Calculated properties

Task: estimate the r²SCAN+rVV10 result for cubic ZrN(100) deposited on rhombohedral Ni3S2(10-11).
Answer: separation work 2.03 J m⁻², minimum atom–atom distance between film and substrate 1.95 Å and contact potential -2.61 eV

Task: estimate the r²SCAN+rVV10 result for Ni2VTe3 [P21/m].
Answer: exfoliation energy (E_exf) 23.1 meV/Å², exfoliation energy per atom 75 meV atom⁻¹, monolayer density of states at the Fermi level 0.34 per eV per atom, work function of the layer 4.79 eV and layer thickness between outermost atomic planes 3.76 Å

Q: What does LC-ωPBE give for ordered MgS0.2Se0.8 [I4/mmm]?
A: The volume per atom is 19.4 Å³/atom.

Q: What does DFT (r2SCAN) give for Ba3TeO6 [R-3]?
A: The me* is 0.55 m0.

Task: estimate the hybrid DFT (HSE06) result for an interstitial Ti atom in ZrO2 [Pca2_1] (remark: further charges may be stable).
Answer: no-phonon line energy for electron trapping by the defect in charge state +4 2.82 eV and PL FWHM (300 K, electron capture, initial charge +4) 0.72 eV

Q: What does DFT (r2SCAN) give for CaYPdPt [Amm2]?
A: The ΔHf is -0.99 eV/atom.

Task: estimate the r²SCAN+rVV10 result for KHC2O4 [P21/c] (remark: without LO-TO splitting).
Answer: maximum zone-center phonon frequency (no LO-TO splitting) 2308 1/cm

Task: estimate the DFT (r2SCAN) result for Ca2YCu9 [P6_3/mmc].
Answer: width of the photon-energy range with hyperbolic dispersion 0.00 eV and average interband ε₂ between 800 and 2500 nm 44

Task: estimate the SevenNet-l3i5 (machine-learned potential) result for NbCr6Mo [P4/mmm].
Answer: min. optical phonon freq. at Γ (imag. as negative) 137.3 1/cm

Q: What does r²SCAN+rVV10 with HSE06 band edges give for Mg incorporated on the In sublattice in AgCd2InSe4 [I-42m]?
A: The acceptor ionization energy (0/-) is 0.07 eV and the (0/-) thermodynamic transition level below the conduction band edge is 1.13 eV.

Task: estimate the r²SCAN+rVV10 result for C13H16AgBrN2 [P-1].
Answer: effective hole mass along a direction 6° from the a axis 6.8 m0, effective hole mass at 4 degrees from the direction perpendicular to the a–c plane 14 m0 and valence-band hole effective mass at an angle of 5° to the reciprocal axis c* 44 m0

Q: What does rVV10 give for SnPbSi2Te6 [P312]?
A: The volume per atom is 33.2 Å³/atom.

Q: What does DFT (r2SCAN) give for RhNbO4 [I4_1md] (remark: signs depend on the cell's orientation)?
A: The second-order NLO tensor element d31 is -40.7 pm/V and the second-order NLO tensor element d33 is -20.5 pm/V.

Task: estimate the DFT (r2SCAN) result for Ti4Ni3Zn2 [C2/m].
Answer: electric field gradient Vzz at Zn -2.75 ×10²¹ V/m², EFG asymmetry parameter η at the Zn site 0.29, Zn quadrupolar coupling magnitude 8.12 MHz and frequency of the uppermost Zn NQR line 2.40 MHz

Q: What does DFT (r2SCAN) give for MgSn4 [P2_1/c]?
A: The density of states at the Fermi energy is 0.36 per eV per atom.

Q: What does r²SCAN and r²SCAN+rVV10 give for Cs2S3 [Cmc2_1]?
A: The static relative permittivity is 6.9.

Task: estimate the r²SCAN with HSE06 band edges result for Ba incorporated on the Rb sublattice in RbTmO2 [R-3m] (remark: further charges may be stable).
Answer: number of unpaired electrons per defect of charge +1 0.00 and number of unpaired electrons per defect of charge 0 1

Q: What does DFT (r2SCAN) give for CaAg3F6 [Cmmm] (remark: elastically unstable)?
A: The elastic stiffness constant C11 is 88.7 GPa, the elastic stiffness constant C12 is 50.7 GPa, the elastic stiffness constant C13 is 52.0 GPa, the elastic stiffness constant C22 is 102 GPa, the elastic stiffness constant C23 is 60.7 GPa and the elastic stiffness constant C33 is 77.5 GPa.

Q: What does DFT (r2SCAN) give for Ag4Mg5Tl [P4/mmm] (ε_biax = +3% in the (001) plane)?
A: The lattice strain perpendicular to the (001) planes is -3.982 %.

Task: estimate the DFT (r2SCAN) result for SrAg2GeSi [I4mm].
Answer: ΔHf -0.34 eV/atom

Task: estimate the DFT (r2SCAN) result for ordered Ge2.5Si2.5C [P1].
Answer: electronic density of states near the Fermi level (within about 0.4 eV) 0.108 states/eV per atom

Task: estimate the r²SCAN+D3(BJ) result for VSn2TaSe8 [P2/m].
Answer: ΔHf -0.60 eV/atom

Task: estimate the DFT (r2SCAN) result for CaNb4O11 [P6_322] (T/K = 300).
Answer: phonon thermal conductivity 1.9 W/mK, isotopically pure lattice thermal conductivity 1.9 W/mK, κ_lat (grain size 100 nm) 1.8 W/mK, thermal diffusivity of the lattice 0.78 mm²/s, constant-volume volumetric heat capacity ρc_v 2.43 MJ/(m³ K) and heat-capacity-weighted mean anharmonic linewidth relative to frequency (%) 6.0

Q: What does DFT (r2SCAN) give for diamond(100) contacted by TiAl3?
A: The interfacial energy is 3.41 J m⁻².